[r²SCAN] Ca₈IrIn₂ (C2/m, #12): C46 = 4.4 GPa